{"compound": "face-centered cubic Kr", "method": "DFT (LDA)", "remark": "doubtful", "hole mass (harmonic mean over directions) [m_e]": 1.903}
{"compound": "IrTi2", "space_group": "No. 139", "system": "(101) facet, Ti-terminated, with Ir beneath", "method": "DFT (r2SCAN)", "surface energy [J/m²]": 2.56}
{"compound": "Pd7SnP2", "space_group": "I4/mmm", "method": "DFT (r2SCAN)", "remark": "metallic, and in good metals electrons carry most of the heat", "bulk over shear modulus": 4.04, "longitudinal sound speed [km/s]": 4.76, "transverse sound speed [km/s]": 2.06, "mean sound speed [km/s]": 2.32, "Debye temperature [K]": 277, "minimum lattice thermal conductivity [W/(m K)]": 0.79}
{"compound": "MoS2", "space_group": "No. 194", "method": "r²SCAN and r²SCAN+rVV10", "remark": "has imaginary modes", "static dielectric constant": 10.4, "expt.": "static permittivity 15.4 (2H, in the basal plane, infrared reflectivity)"}
{"compound": "PtMnSrO6", "space_group": "No. 149", "method": "DFT (r2SCAN)", "mean field temperature [K]": 568, "Curie Weiss temperature [K]": -531, "fastest magnon speed [km/s]": 15, "slowest magnon speed [km/s]": 2.7}
{"compound": "Gd2O2Se", "space_group": "No. 164", "method": "DFT (r2SCAN)", "electron density of states mass [m_e]": 0.90, "effective density of conduction states at 300 K [per cm³]": 2.2e+19, "distance to the next conduction band of its spin [eV]": 0.50, "hole mass [m_e]": 0.88, "hole density of states mass [m_e]": 2.1, "effective density of valence states at 300 K [per cm³]": 7.8e+19}
{"compound": "amorphous germanium-phosphorus-selenium-sulfur (8 at.% Ge, 7 at.% P, 54 at.% Se and 31 at.% S)", "method": "r²SCAN+rVV10", "remark": "a learned potential made the glass", "electronic dielectric constant": 6.00, "static dielectric constant": 8.73}
{"compound": "Sn3Ge2C3", "space_group": "No. 160", "method": "MACE-MPA-0 (machine-learned potential)", "volume [Å³ per atom]": 17.7}
{"compound": "Li3Mg2NbO6", "space_group": "Fddd", "method": "DFT (r2SCAN)", "formation energy [eV per atom]": -2.75}
{"compound": "Fm-3m MgO(100) with a P-3m1 CaO2H2(0001) overlayer", "method": "r²SCAN+rVV10", "work of separation [J/m²]": 0.715, "shortest distance across [Å]": 1.61, "interface dipole [eV]": -1.27}
{"compound": "GaZn2Hf2", "space_group": "No. 65", "system": "(110) facet, 8.0-Å-thick slab", "method": "mTASK", "work function [eV]": 3.29}
{"compound": "Cu2SbCl6", "space_group": "No. 5", "method": "r²SCAN+U+rVV10", "energy above hull [meV/atom]": 80, "density [g/cm³]": 3.47, "formation energy with spin-orbit coupling [eV/atom]": -0.778}